Ti3GaC2 (space group P63/mmc) by DFT-r2SCAN → cell volume (12 atoms) 149.9 Å³